Computed values

According to r2SCAN+rVV10, Sr2PtGaGe2 (space group P-6m2, hexagonal) has a highest plasma frequency of any direction of 4.37 eV and a difference between the highest and the lowest plasma frequency of 3.54 eV.